First-principles data

compound  symmetry  functional  entropy of lattice vibrations at 50 K [J/(mol K)]  entropy of lattice vibrations at 100 K [J/(mol K)]  entropy of lattice vibrations at 200 K [J/(mol K)]  entropy of lattice vibrations at 298 K [J/(mol K)]  entropy of lattice vibrations at 600 K [J/(mol K)]  entropy of lattice vibrations at 1000 K [J/(mol K)]  lab value
Ge$_{2}$S$_{3}$  Pnma  r²SCAN+rVV10  17.0  47.0  105.0  148.0  230.5  293.5  -
SrBiSbO$_{6}$  P$\bar{3}$1c  DFT (r2SCAN)  18.0  55.8  129.6  191.7  327.6  437.4  -
MgB2O4  C2/c  DFT (r2SCAN)  0.7  7.7  33.6  63.7  146.3  224.7  -
YPd$_{3}$S$_{4}$  Pm$\bar{3}$n  DFT (r2SCAN)  29.6  88.0  184.8  254.4  387.2  488.0  -
ZnMnWO$_{6}$  P4$_{2}$nm  r²SCAN+U  8.1  33.3  97.2  155.7  288.0  396.0  -
hcp Re  P63/mmc  DFT (r2SCAN)  3.5  13.0  27.5  36.9  54.0  66.6  standard entropy 8.73 cal/(mol K) (298.15 K)
AlCrSbO6  P42nm, no. 102  r²SCAN+U  2.7  18.9  70.2  123.3  250.2  358.2  -
YInSe2  R3m  r²SCAN+rVV10  36.8  82.4  143.6  181.6  250.4  301.2  -
Mg$_{6}$Sn$_{2}$Ge  Immm  DFT (r2SCAN)  25.2  90.9  207.9  288.9  441.0  554.4  -
Sr2ThH8  Immm, no. 71  DFT (r2SCAN)  16  51  102  146  267  386  -
thortveitite (Sc$_{2}$Si$_{2}$O$_{7}$)  -  DFT (r2SCAN)  6  30  96  160  309  438  -
Ca$_{3}$Y$_{3}$AgS$_{8}$  R$\bar{3}$m  DFT (r2SCAN)  72  180  372  506  758  946  -
In$_{2}$CrTe$_{4}$  P$\bar{3}$m1  r²SCAN+rVV10  68.6  148.4  254.8  322.0  441.7  530.6  -
Fe$_{5}$Ni$_{4}$  I4/mmm  DFT (r2SCAN)  12.6  63.9  171.9  250.2  400.5  513.9  -
Ba$_{2}$OTe  P4/nmm  r²SCAN+rVV10  30.8  73.6  130.4  167.6  235.2  286.0  -
CuInO(PO4)  Pnma  DFT (r2SCAN)  10.4  38.4  96.8  147.2  258.4  352.8  -
Na$_{2}$PdF$_{4}$  P2$_{1}$/c  DFT (r2SCAN)  16.1  54.6  129.5  186.2  299.6  386.4  -
Sr$_{3}$CoRhO$_{6}$  C2/c  r²SCAN+U  16  68  174  257  431  566  -
CrBr$_{3}$  R$\bar{3}$  r²SCAN+U+rVV10  20.8  56.4  111.2  148.0  215.6  266.4  standard entropy 160 J/(mol K) (298 K)
BaZr$_{2}$O$_{5}$  C2/m  DFT (r2SCAN)  18.4  55.2  127.2  186.4  309.6  407.2  -
CaZnOSe  P6$_{3}$mc  DFT (r2SCAN)  11.6  37.6  84.0  118.0  183.2  233.2  -
Ca$_{2}$InSbO$_{6}$  P2$_{1}$/c  DFT (r2SCAN)  10  45  128  199  351  473  -
GdLu$_{7}$O$_{12}$  I2$_{1}$2$_{1}$2$_{1}$  DFT (r2SCAN)  34  122  298  444  756  1000  -
Ag2AlBSe4  I-4  DFT (r2SCAN)  50.4  115.2  213.6  281.6  412.8  512.8  -
SrBi3CuS6  Pmc21  DFT (r2SCAN)  68  166  317  417  603  742  -
K$_{2}$LiBO$_{3}$  C2  DFT (r2SCAN)  14.7  47.6  106.4  151.9  251.3  333.9  -
FeVF$_{6}$  R$\bar{3}$  r²SCAN+U  9.6  42.4  116.0  176.8  301.6  400.8  -
GaCrMoO6  P42nm  r²SCAN+U  5.4  26.1  86.4  144.9  276.3  384.3  -
LaCu$_{2}$O$_{4}$  I4$_{1}$/a  DFT (r2SCAN)  9.1  35.0  93.8  144.2  252.0  338.1  -
Bi$_{2}$Ta$_{3}$S$_{6}$  P6$_{3}$/mcm  DFT (r2SCAN)  47  119  243  334  515  652  -
P  P$\bar{3}$m1  r²SCAN+rVV10  2.0  6.6  15.9  23.6  39.3  51.7  P (phase not stated): standard entropy 41.09 J/(mol K) (298 K, crystalline reference form)
H$_{2}$O  Cmc2$_{1}$  r²SCAN+rVV10  4.2  11.1  23.4  33.9  60.0  85.5  -